{"compound": "NbZr11Cs2Te8", "space_group": "Cmmm, no. 65", "method": "DFT-r2SCAN", "unit-cell volume [Å³]": 1348, "number of formula units Z": 2}
{"compound": "CuMn3Au8", "space_group": "C2/m, no. 12", "method": "DFT-HSE06", "unit-cell volume [Å³]": 406.2, "number of atoms in the cell": 24}
{"compound": "CrCa3O5", "space_group": "P4/nmm, no. 129", "method": "r2SCAN+U", "unit-cell volume [Å³]": 260.3, "number of formula units Z": 2, "volume per atom [Å³]": 14.46}
{"compound": "Sb2Se3O10", "space_group": "C2/c, no. 15", "method": "DFT-HSE06", "unit-cell volume (60 atoms) [Å³]": 1042, "volume per atom [Å³]": 17.37}
{"compound": "NpAg2Rb2Se4", "space_group": "C2/m, no. 12", "method": "r2SCAN+rVV10", "unit-cell volume (18 atoms) [Å³]": 499.0}
{"compound": "Pt3Ir", "space_group": "Pmmm, no. 47", "method": "DFT-PBEsol", "unit-cell volume [Å³]": 59.14, "number of atoms in the cell": 4}
{"compound": "tetragonal AuCsCl3 perovskite", "space_group": "I4/mmm, no. 139", "method": "rev-vdW-DF2", "unit-cell volume (Z = 4) [Å³]": 593.2, "volume per atom [Å³]": 29.66}
{"compound": "Al2GaInScN5", "space_group": "Cm, no. 8", "method": "DFT-PBEsol", "unit-cell volume (20 atoms) [Å³]": 244.7}
{"compound": "Y4BSe3", "space_group": "Cmmm, no. 65", "method": "r2SCAN-L", "unit-cell volume (Z = 2) [Å³]": 366.7, "volume per atom [Å³]": 22.92}
{"compound": "InB2N2P", "space_group": "Cm", "method": "DFT-PBEsol", "unit-cell volume [Å³]": 359.8, "number of atoms in the cell": 24}
{"compound": "Mn2NdSiC", "space_group": "Cmcm, no. 63", "method": "DFT-PBE", "unit-cell volume [Å³]": 290.4, "number of atoms in the cell": 20, "volume per atom [Å³]": 14.52}
{"compound": "HfZnCu2Se4", "space_group": "I-42m, no. 121", "method": "B3PW91", "unit-cell volume [Å³]": 375.6, "number of formula units Z": 2, "volume per atom [Å³]": 23.48}
{"compound": "Ti3Zr", "space_group": "Cmcm, no. 63", "method": "DFT-r2SCAN", "unit-cell volume [Å³]": 302.1, "number of formula units Z": 4}
{"compound": "chrysoberyl (beryllium aluminate)", "method": "SevenNet-0 (machine-learned potential)", "unit-cell volume [Å³]": 234.3, "number of atoms in the cell": 28}
{"compound": "Y2Sc2InN5", "space_group": "C2/m", "method": "DFT-PBE", "unit-cell volume [Å³]": 264.9, "number of atoms in the cell": 20, "volume per atom [Å³]": 13.24}
{"compound": "ZnPdRuSr2", "space_group": "Imm2, no. 44", "method": "DFT-r2SCAN", "unit-cell volume [Å³]": 232.1, "number of formula units Z": 2, "volume per atom [Å³]": 23.21}
{"compound": "lithium hexafluorophosphate", "space_group": "Fm-3m, no. 225", "method": "PBE0", "unit-cell volume [Å³]": 391.0, "number of formula units Z": 4, "volume per atom [Å³]": 12.22}
{"compound": "HfTiP", "space_group": "Pnma", "method": "DFT-r2SCAN", "unit-cell volume (12 atoms) [Å³]": 192.7}
{"compound": "ZrHf2Ca2O8", "space_group": "C2/m, no. 12", "method": "MACE-MPA-0 (machine-learned potential)", "unit-cell volume [Å³]": 378.2, "number of formula units Z": 2}
{"compound": "Ag2S3", "space_group": "Fdd2, no. 43", "method": "MS1", "remark": "doubtful: it relaxed to a cell whose proportions differ from the given one's by over 8%", "unit-cell volume [Å³]": 1006, "number of atoms in the cell": 40}
{"compound": "Rb3SI", "space_group": "Pnma, no. 62", "method": "r2SCAN+rVV10", "unit-cell volume [Å³]": 840.0, "number of formula units Z": 4}
{"compound": "iron palladium", "space_group": "R-3m, no. 166", "method": "DFT-PBE", "unit-cell volume (hexagonal axes, Z = 3) [Å³]": 83.53}
{"compound": "Mo2V2LiNaO12", "space_group": "R3, no. 146", "method": "r2SCAN+rVV10", "unit-cell volume (hexagonal axes) [Å³]": 614.0, "number of formula units Z": 3}
{"compound": "awaruite (Ni3Fe)", "method": "MEAM (force field)", "unit-cell volume [Å³]": 44.88, "number of formula units Z": 1}